Computed values

When Zn10S6TeSe3 [P1] is calculated with PET-OMat-S+D3(BJ) (machine-learned potential), the volume of the conventional unit cell (20 atoms) is 423.1 Å³.
When CuSi2P3 [P3m1] is calculated with GGA-PBE, the volume of the conventional unit cell (Z = 1) is 110.7 Å³.
We ran r²SCAN on Zr6RuSb2 [I4/mmm] and found that its volume of the conventional unit cell is 410.2 Å³ and its number of atoms in the cell is 18.
We ran r2SCAN+SOC on TaHfMoP3 [R3] and found that its volume of the conventional unit cell (hexagonal axes) is 287.6 Å³ and its number of atoms in the cell is 18.
When stannic sulfide [Fd-3m] is calculated with GGA-PBEsol, the volume of the conventional unit cell (48 atoms) is 1112 Å³.
We ran PET-OMAD-S (machine-learned potential) on ZnGa4P4S [R3m] and found that its volume of the conventional unit cell (hexagonal axes, Z = 3) is 599.4 Å³.
When La3MnSb5 [P63/mcm] is calculated with GGA-PBEsol, the volume of the conventional unit cell is 473.8 Å³ and the number of formula units Z is 2.
We ran PBE+D3(BJ) on NaCl-type indium monophosphide and found that its volume of the conventional unit cell is 162.9 Å³, its number of atoms in the cell is 8 and its volume per atom is 20.36 Å³.
We ran r²SCAN on CdGa2Te2Se2 [C2] and found that its volume of the conventional unit cell (14 atoms) is 412.2 Å³.
When zinc-blende cadmium(II) selenide is calculated with PET-OMat-S (machine-learned potential), the volume of the conventional unit cell is 239.2 Å³ and the number of formula units Z is 4.
We ran GGA-PBEsol on NiWF6 [R-3] (remark: doubtful) and found that its volume of the conventional unit cell (hexagonal axes) is 310.7 Å³ and its number of formula units Z is 3.
When HfPdCuIn [F-43m] is calculated with LAK, the volume of the conventional unit cell (Z = 4) is 283.3 Å³.
When Co3NiAl4 [Im-3m] is calculated with SevenNet-0 (machine-learned potential), the volume of the conventional unit cell (Z = 2) is 188.0 Å³.
When monoclinic Li2ZrO3 [C2/c] is calculated with revPBE, the volume of the conventional unit cell (Z = 4) is 256.3 Å³ and the volume per atom is 10.68 Å³.
When Rb2TeO2F4 [I4/m] is calculated with MS-PBEl, the volume of the conventional unit cell (18 atoms) is 387.1 Å³.
When CaTlSbBr3Cl3 [P1] is calculated with PET-OMAD-S (machine-learned potential), the volume of the conventional unit cell is 301.8 Å³, the number of atoms in the cell is 9 and the volume per atom is 33.53 Å³.